Calculations on Cr5B3 (I4/mcm) with r2SCAN yield a F<sub>vib</sub> including zero-point energy at 50 K of 73 meV atom⁻¹, a F<sub>vib</sub> including zero-point energy at 100 K of 73 meV atom⁻¹, a F<sub>vib</sub> including zero-point energy at 200 K of 67 meV atom⁻¹, a F<sub>vib</sub> including zero-point energy at 298 K of 55 meV atom⁻¹, a F<sub>vib</sub> including zero-point energy at 600 K of -18 meV atom⁻¹ and a F<sub>vib</sub> including zero-point energy at 1000 K of -170 meV atom⁻¹.
Calculations on CaAlH5 (P21/c) with r2SCAN yield a F<sub>vib</sub> including zero-point energy at 50 K of 153 meV atom⁻¹, a F<sub>vib</sub> including zero-point energy at 100 K of 152 meV atom⁻¹, a F<sub>vib</sub> including zero-point energy at 200 K of 148 meV atom⁻¹, a F<sub>vib</sub> including zero-point energy at 298 K of 140 meV atom⁻¹, a F<sub>vib</sub> including zero-point energy at 600 K of 93 meV atom⁻¹ and a F<sub>vib</sub> including zero-point energy at 1000 K of -11 meV atom⁻¹.
With r2SCAN, we obtain for ZnP2 (Pna21) a F<sub>vib</sub> including zero-point energy at 50 K of 49 meV atom⁻¹, a F<sub>vib</sub> including zero-point energy at 100 K of 47 meV atom⁻¹, a F<sub>vib</sub> including zero-point energy at 200 K of 35 meV atom⁻¹, a F<sub>vib</sub> including zero-point energy at 298 K of 14 meV atom⁻¹, a F<sub>vib</sub> including zero-point energy at 600 K of -91 meV atom⁻¹ and a F<sub>vib</sub> including zero-point energy at 1000 K of -287 meV atom⁻¹.
With r²SCAN+rVV10, we obtain for CoF<sub>2</sub>N<sub>2</sub> (P-3m1) a F<sub>vib</sub> including zero-point energy at 50 K of 66 meV atom⁻¹, a F<sub>vib</sub> including zero-point energy at 100 K of 63 meV atom⁻¹, a F<sub>vib</sub> including zero-point energy at 200 K of 47 meV atom⁻¹, a F<sub>vib</sub> including zero-point energy at 298 K of 22 meV atom⁻¹, a F<sub>vib</sub> including zero-point energy at 600 K of -94 meV atom⁻¹ and a F<sub>vib</sub> including zero-point energy at 1000 K of -302 meV atom⁻¹.
With r²SCAN+rVV10, we obtain for AcITl (R-3m) a F<sub>vib</sub> including zero-point energy at 50 K of 12 meV atom⁻¹, a F<sub>vib</sub> including zero-point energy at 100 K of 1 meV atom⁻¹, a F<sub>vib</sub> including zero-point energy at 200 K of -35 meV atom⁻¹, a F<sub>vib</sub> including zero-point energy at 298 K of -84 meV atom⁻¹, a F<sub>vib</sub> including zero-point energy at 600 K of -278 meV atom⁻¹ and a F<sub>vib</sub> including zero-point energy at 1000 K of -595 meV atom⁻¹.
With r2SCAN, we obtain for Na2SeO4 (Fddd) a F<sub>vib</sub> including zero-point energy at 50 K of 64 meV atom⁻¹, a F<sub>vib</sub> including zero-point energy at 100 K of 62 meV atom⁻¹, a F<sub>vib</sub> including zero-point energy at 200 K of 50 meV atom⁻¹, a F<sub>vib</sub> including zero-point energy at 298 K of 29 meV atom⁻¹, a F<sub>vib</sub> including zero-point energy at 600 K of -70 meV atom⁻¹ and a F<sub>vib</sub> including zero-point energy at 1000 K of -256 meV atom⁻¹.
With r2SCAN, we obtain for magnesium sulfide (R3m) a F<sub>vib</sub> including zero-point energy at 50 K of 46 meV atom⁻¹, a F<sub>vib</sub> including zero-point energy at 100 K of 44 meV atom⁻¹, a F<sub>vib</sub> including zero-point energy at 200 K of 31 meV atom⁻¹, a F<sub>vib</sub> including zero-point energy at 298 K of 10 meV atom⁻¹, a F<sub>vib</sub> including zero-point energy at 600 K of -97 meV atom⁻¹ and a F<sub>vib</sub> including zero-point energy at 1000 K of -296 meV atom⁻¹.
Calculations on B<sub>2</sub>C<sub>2</sub>Mg (Pnnm) with r2SCAN yield a F<sub>vib</sub> including zero-point energy at 50 K of 124 meV atom⁻¹, a F<sub>vib</sub> including zero-point energy at 100 K of 123 meV atom⁻¹, a F<sub>vib</sub> including zero-point energy at 200 K of 120 meV atom⁻¹, a F<sub>vib</sub> including zero-point energy at 298 K of 113 meV atom⁻¹, a F<sub>vib</sub> including zero-point energy at 600 K of 68 meV atom⁻¹ and a F<sub>vib</sub> including zero-point energy at 1000 K of -40 meV atom⁻¹.
With r²SCAN+rVV10, we obtain for KDy2Cl7 (P21/c) a F<sub>vib</sub> including zero-point energy at 50 K of 27 meV atom⁻¹, a F<sub>vib</sub> including zero-point energy at 100 K of 22 meV atom⁻¹, a F<sub>vib</sub> including zero-point energy at 200 K of 0.0 meV atom⁻¹, a F<sub>vib</sub> including zero-point energy at 298 K of -34 meV atom⁻¹, a F<sub>vib</sub> including zero-point energy at 600 K of -180 meV atom⁻¹ and a F<sub>vib</sub> including zero-point energy at 1000 K of -433 meV atom⁻¹.
Calculations on orthorhombic caesium molybdate with r2SCAN yield a F<sub>vib</sub> including zero-point energy at 50 K of 50 meV atom⁻¹, a F<sub>vib</sub> including zero-point energy at 100 K of 44 meV atom⁻¹, a F<sub>vib</sub> including zero-point energy at 200 K of 20 meV atom⁻¹, a F<sub>vib</sub> including zero-point energy at 298 K of -13 meV atom⁻¹, a F<sub>vib</sub> including zero-point energy at 600 K of -151 meV atom⁻¹ and a F<sub>vib</sub> including zero-point energy at 1000 K of -390 meV atom⁻¹.
Calculations on AlSe<sub>3</sub>Si (P-31m) with r²SCAN+rVV10 yield a F<sub>vib</sub> including zero-point energy at 50 K of 40 meV atom⁻¹, a F<sub>vib</sub> including zero-point energy at 100 K of 36 meV atom⁻¹, a F<sub>vib</sub> including zero-point energy at 200 K of 20 meV atom⁻¹, a F<sub>vib</sub> including zero-point energy at 298 K of -6 meV atom⁻¹, a F<sub>vib</sub> including zero-point energy at 600 K of -128 meV atom⁻¹ and a F<sub>vib</sub> including zero-point energy at 1000 K of -348 meV atom⁻¹.
Calculations on huntite-type lanthanum iron borate with r²SCAN+U yield a F<sub>vib</sub> including zero-point energy at 50 K of 96 meV atom⁻¹, a F<sub>vib</sub> including zero-point energy at 100 K of 95 meV atom⁻¹, a F<sub>vib</sub> including zero-point energy at 200 K of 88 meV atom⁻¹, a F<sub>vib</sub> including zero-point energy at 298 K of 76 meV atom⁻¹, a F<sub>vib</sub> including zero-point energy at 600 K of 5 meV atom⁻¹ and a F<sub>vib</sub> including zero-point energy at 1000 K of -138 meV atom⁻¹.
With r2SCAN, we obtain for hafnium tin carbide MAX phase (P6<sub>3</sub>/mmc) a F<sub>vib</sub> including zero-point energy at 50 K of 44 meV atom⁻¹, a F<sub>vib</sub> including zero-point energy at 100 K of 41 meV atom⁻¹, a F<sub>vib</sub> including zero-point energy at 200 K of 24 meV atom⁻¹, a F<sub>vib</sub> including zero-point energy at 298 K of -3 meV atom⁻¹, a F<sub>vib</sub> including zero-point energy at 600 K of -124 meV atom⁻¹ and a F<sub>vib</sub> including zero-point energy at 1000 K of -343 meV atom⁻¹.
With r2SCAN, we obtain for LaNi<sub>2</sub>Si (R-3m) a F<sub>vib</sub> including zero-point energy at 50 K of 33 meV atom⁻¹, a F<sub>vib</sub> including zero-point energy at 100 K of 30 meV atom⁻¹, a F<sub>vib</sub> including zero-point energy at 200 K of 11 meV atom⁻¹, a F<sub>vib</sub> including zero-point energy at 298 K of -18 meV atom⁻¹, a F<sub>vib</sub> including zero-point energy at 600 K of -150 meV atom⁻¹ and a F<sub>vib</sub> including zero-point energy at 1000 K of -383 meV atom⁻¹.
With r2SCAN, we obtain for AgAuO<sub>4</sub>Y<sub>2</sub> (P-6m2) a F<sub>vib</sub> including zero-point energy at 50 K of 51 meV atom⁻¹, a F<sub>vib</sub> including zero-point energy at 100 K of 47 meV atom⁻¹, a F<sub>vib</sub> including zero-point energy at 200 K of 32 meV atom⁻¹, a F<sub>vib</sub> including zero-point energy at 298 K of 7 meV atom⁻¹, a F<sub>vib</sub> including zero-point energy at 600 K of -106 meV atom⁻¹ and a F<sub>vib</sub> including zero-point energy at 1000 K of -312 meV atom⁻¹.
With r2SCAN, we obtain for AlF<sub>2</sub>Na<sub>5</sub>O<sub>8</sub>P<sub>2</sub> (P-3) a F<sub>vib</sub> including zero-point energy at 50 K of 76 meV atom⁻¹, a F<sub>vib</sub> including zero-point energy at 100 K of 75 meV atom⁻¹, a F<sub>vib</sub> including zero-point energy at 200 K of 65 meV atom⁻¹, a F<sub>vib</sub> including zero-point energy at 298 K of 49 meV atom⁻¹, a F<sub>vib</sub> including zero-point energy at 600 K of -35 meV atom⁻¹ and a F<sub>vib</sub> including zero-point energy at 1000 K of -200 meV atom⁻¹.